Formula; Symmetry; Theory; Remark; Result
Sr3Al2N4; Pnna, #52; r2SCAN shifted to the HSE06 gap; -; "real part of the refractive index for E ∥ a at 589 nm 2.29; n (E ∥ b, λ = 589 nm) 2.28; index of refraction along c at a wavelength of 589 nm 2.28"
ZnSnO3; I4/mcm; HSE06; -; formation energy per atom -1.27 eV per atom
Mg2ScNbN4; P2/m, #10; r2SCAN with spin–orbit coupling; The undoped crystal's own electrons and holes change the coefficient by 10 μV/K or more up to 10¹⁸ per cm³ at 600 K and up to 10¹⁹ at 900 K, and the second set's often at heavier doping and lower temperature too. Those values, of which some even have their sign reversed, hang on the gap, and on giving electrons and holes the same relaxation time. r2SCAN usually makes a gap too narrow. HSE06 gives these bands a gap of 1.08 eV; "ratio of electrical conductivity to relaxation time along the highest-conductivity axis at 300 K without doping 7.4e-05 ×10¹⁸ per Ω m s; ratio of electrical conductivity to relaxation time along the highest-conductivity axis at 600 K without doping 0.042 ×10¹⁸ per Ω m s; ratio of electrical conductivity to relaxation time along the highest-conductivity axis at 900 K without doping 0.47 ×10¹⁸ per Ω m s; σ/τ (no doping, second principal direction, T = 300 K) 4.8e-05 ×10¹⁸ per Ω m s; σ/τ (no doping, second principal direction, T = 600 K) 0.030 ×10¹⁸ per Ω m s; σ/τ (no doping, second principal direction, T = 900 K) 0.34 ×10¹⁸ per Ω m s"
CaY5; Amm2, #38; r²SCAN; -; "Ca 3d projected DOS at the Fermi level (states/eV per Ca atom) 0.39; Y 4d projected DOS at the Fermi level (states/eV per Y atom) 0.77"
YPd4Si2; P42/mnm, #136; r²SCAN; -; "Y 4d projected DOS at the Fermi level (states/eV per Y atom) 0.62; Pd 4d projected DOS at the Fermi level (states/eV per Pd atom) 0.28; Si 3p projected DOS at the Fermi level (states/eV per Si atom) 0.48"
Sr2BeSi2O7; P-421m; r2SCAN, of the electrons alone, at long wavelengths; -; "Δn 0.024; index of refraction (n) 1.679"
Ba3Lu2Mg2Zn3O11; F-43m; r²SCAN; -; magnetic moment per atom 0.00 μB per atom
monoclinic europium(II) iodide; -; r2SCAN+rVV10; -; "europium phonon band centre 75 cm-1; iodine phonon band centre 73 cm-1"